Simulation summary

r2SCAN meta-GGA gives brannerite-type ZnV₂O₆ a magnetic moment per formula unit of 0.00 μB.

rev-vdW-DF2 predicts that hexagonal indium niobium molybdenum sulfide In₃Nb₂MoS₆ (space group P6̄2m, #189) has a magnetic moment per formula unit of 0.00 μB.

r2SCAN meta-GGA gives rhombohedral scandium tungsten oxide Sc₆WO₁₂ (space group R3̄, #148) a magnetic moment per formula unit of 0.00 μB.

r2SCAN+rVV10 predicts that orthorhombic Hg₂CdSe₂S (space group Cmc2₁, #36) has a magnetic moment per formula unit of 0.00 μB.